Calculated properties

Formula, Space group, Functional, Result, experiment
CsInP2, P2_1, r²SCAN+rVV10, density 4.18 g/cm3; formation energy ΔEcp relative to the most competing phases 3 meV atom⁻¹; cohesive energy (E_coh) 3.14 eV per atom, -
TiIr, P4/mmm, DFT-r2SCAN, density 13.41 g/cm3; cohesive energy (E_coh) 6.84 eV per atom; D(EF) 0.93 per eV per atom, -
ordered K0.5Na0.5BeF3, C2/m, DFT-r2SCAN, density 2.38 g/cm3; cohesive energy (E_coh) 4.82 eV per atom, -
MgMn2B2, P4/mbm, DFT-r2SCAN, density 4.94 g/cm3; formation energy ΔEcp relative to the most competing phases 299 meV atom⁻¹; cohesive energy (E_coh) 4.19 eV per atom; D(EF) 0.26 per eV per atom, -
CsAgO, Cmcm, r²SCAN+rVV10, density 5.63 g/cm3; formation energy ΔEcp relative to the most competing phases 94 meV atom⁻¹; cohesive energy (E_coh) 3.06 eV per atom, "CsAgO (KAgO type, I-4): density 5.26 g/cm³ (X-ray density)"
Lu2PtHg, Fm-3m, DFT-r2SCAN, density 14.39 g/cm3; formation energy ΔEcp relative to the most competing phases 47 meV atom⁻¹; cohesive energy (E_coh) 4.60 eV per atom; D(EF) 0.44 per eV per atom, -
EuB2O3F2, P31m, DFT-r2SCAN, density 5.46 g/cm3; formation energy ΔEcp relative to the most competing phases 34 meV atom⁻¹; cohesive energy (E_coh) 6.24 eV per atom, -
CsRhSb, P4/nmm, DFT-PBE, density 5.12 g/cm3; formation energy ΔEcp relative to the most competing phases 10 meV atom⁻¹; cohesive energy (E_coh) 3.45 eV per atom; D(EF) 0.69 per eV per atom, -
Na2ZrS3, C2/m, DFT-r2SCAN, density 3.07 g/cm3; cohesive energy (E_coh) 4.50 eV per atom, -
NaCoFeO4, Pc, r²SCAN+U, density 4.36 g/cm3; formation energy ΔEcp relative to the most competing phases 58 meV atom⁻¹, -
MnFeGaGe2, P3m1, DFT-r2SCAN, density 7.05 g/cm3; formation energy ΔEcp relative to the most competing phases 125 meV atom⁻¹; cohesive energy (E_coh) 3.69 eV per atom; D(EF) 0.31 per eV per atom, -
LiCuZn4, P-3m1, DFT-r2SCAN, density 6.96 g/cm3; formation energy ΔEcp relative to the most competing phases 43 meV atom⁻¹; cohesive energy (E_coh) 2.00 eV per atom; D(EF) 0.20 per eV per atom, -
YHg2, P6/mmm, DFT-r2SCAN, density 11.38 g/cm3; cohesive energy (E_coh) 2.18 eV per atom; D(EF) 0.52 per eV per atom, -
NaBa2PuO6, Fm-3m, DFT-r2SCAN, density 6.84 g/cm3; formation energy ΔEcp relative to the most competing phases -69 meV atom⁻¹; cohesive energy (E_coh) 5.33 eV per atom, -
RaBaOSe, P4/nmm, DFT-r2SCAN, density 6.16 g/cm3; formation energy ΔEcp relative to the most competing phases 28 meV atom⁻¹; cohesive energy (E_coh) 4.69 eV per atom, -
bromine(I) fluoride (BrF), Cc, r²SCAN+rVV10, density 3.75 g/cm3; formation energy ΔEcp relative to the most competing phases 167 meV atom⁻¹; cohesive energy (E_coh) 1.66 eV per atom, -
YGeBi, Cmcm, r²SCAN+rVV10, density 8.11 g/cm3; cohesive energy (E_coh) 4.33 eV per atom; D(EF) 0.312 per eV per atom, -
Li2PdO2, I4/mmm, DFT-r2SCAN, density 5.21 g/cm3; formation energy ΔEcp relative to the most competing phases 167 meV atom⁻¹; cohesive energy (E_coh) 3.92 eV per atom; D(EF) 0.40 per eV per atom, Li2PdO2 (phase not stated): density 4.87 g/cm³ (orthorhombic)
CaLaNS, Pnma, r²SCAN+rVV10, density 4.51 g/cm3; formation energy ΔEcp relative to the most competing phases 68 meV atom⁻¹; cohesive energy (E_coh) 5.55 eV per atom, -
NaVWO6, Cm, r²SCAN+rVV10, density 5.18 g/cm3; formation energy ΔEcp relative to the most competing phases 8 meV atom⁻¹; cohesive energy (E_coh) 5.94 eV per atom, -
Li2CuAl3, P6_3/mmc, DFT-r2SCAN, density 2.71 g/cm3; formation energy ΔEcp relative to the most competing phases 66 meV atom⁻¹; cohesive energy (E_coh) 3.13 eV per atom; D(EF) 0.27 per eV per atom, -
tellurium(VI) oxide (TeO3), Cmcm, r²SCAN+rVV10, density 5.73 g/cm3; formation energy ΔEcp relative to the most competing phases 130 meV atom⁻¹; cohesive energy (E_coh) 3.65 eV per atom, TeO3 (α): density 5.07 g/cm³
LiMn2S3, Cmc2_1, DFT-r2SCAN, density 2.85 g/cm3; cohesive energy (E_coh) 3.87 eV per atom; D(EF) 0.463 per eV per atom, -
SnRuSe, Pmn21, r²SCAN+rVV10, density 8.49 g/cm3; formation energy ΔEcp relative to the most competing phases -3 meV atom⁻¹; cohesive energy (E_coh) 4.63 eV per atom, -